DFT results

1. LaZn3Ge in No. 63: PBEsol total spin moment per formula unit 0.00 μB
2. MnP in No. 194: r2SCAN total spin moment per formula unit 0.00 μB
3. VPdTe4 in No. 8: HSE03 (remark: other calculations of this phase find no net moment) total spin moment per formula unit 1.17 μB
4. Ba6HfO8 in No. 225: r2SCAN total spin moment per formula unit 0.00 μB